tetragonal KNaF2 in P4/mmm by LDA (remark: doubtful: it includes the strain energy of another functional's geometry) => energy of mixing from NaF and KF in the Fm-3m structure 80.62 meV/atom
cubic KNa3F4 in Pm-3m by GGA-PBEsol (remark: doubtful) => energy of mixing from NaF and KF in the Fm-3m structure 62.94 meV/atom